r²SCAN+rVV10 gives a-Ge–Si–Te–Se (22 at.% Ge, 14 at.% Si, 12 at.% Te and 52 at.% Se) (remark: a learned potential made the glass) a constant-volume specific heat (harmonic approximation, 100 K) of 0.212 kJ/(kg K), a constant-volume specific heat (harmonic approximation, 150 K) of 0.255 kJ/(kg K), a constant-volume specific heat (harmonic approximation, 200 K) of 0.279 kJ/(kg K), a constant-volume specific heat (harmonic approximation, 250 K) of 0.294 kJ/(kg K), a constant-volume specific heat (harmonic approximation, 300 K) of 0.303 kJ/(kg K) and a constant-volume specific heat (harmonic approximation, 400 K) of 0.313 kJ/(kg K).

r²SCAN+rVV10 gives amorphous C84H16 at 2.665 g/cm³ (remark: a learned potential made the glass; the glass is under strong stress) a constant-volume specific heat (harmonic approximation, 100 K) of 0.0904 kJ/(kg K), a constant-volume specific heat (harmonic approximation, 150 K) of 0.223 kJ/(kg K), a constant-volume specific heat (harmonic approximation, 200 K) of 0.385 kJ/(kg K), a constant-volume specific heat (harmonic approximation, 250 K) of 0.560 kJ/(kg K), a constant-volume specific heat (harmonic approximation, 300 K) of 0.736 kJ/(kg K) and a constant-volume specific heat (harmonic approximation, 400 K) of 1.06 kJ/(kg K).

r²SCAN+rVV10 gives amorphous Sn-doped In$_2$O$_3$ (9 cation % Sn) (remark: a learned potential made the glass) a constant-volume specific heat (harmonic approximation, 500 K) of 0.414 kJ/(kg K) and a constant-volume specific heat (harmonic approximation, 600 K) of 0.425 kJ/(kg K).

r²SCAN+rVV10 gives amorphous As33Te67 (remark: a learned potential made the glass) a constant-volume specific heat (harmonic approximation, 100 K) of 0.181 kJ/(kg K), a constant-volume specific heat (harmonic approximation, 150 K) of 0.203 kJ/(kg K), a constant-volume specific heat (harmonic approximation, 200 K) of 0.212 kJ/(kg K), a constant-volume specific heat (harmonic approximation, 250 K) of 0.217 kJ/(kg K), a constant-volume specific heat (harmonic approximation, 300 K) of 0.220 kJ/(kg K) and a constant-volume specific heat (harmonic approximation, 400 K) of 0.222 kJ/(kg K).